Simulation summary

We ran DFT (PBEsol) on SbTeS [P-1] and found that its unit cell volume is 167.5 Å³ and its number of atoms in the cell is 6.
When BaMgIn₃ [I4mm] is calculated with DFT (r2SCAN), the unit-cell volume (Z = 2) is 296.8 Å³.